Computed values

Li2NiCr(PO4)2 (P21/m) by r²SCAN+U => energy above the ground-state hull 56 meV atom⁻¹, density 3.65 g/cm³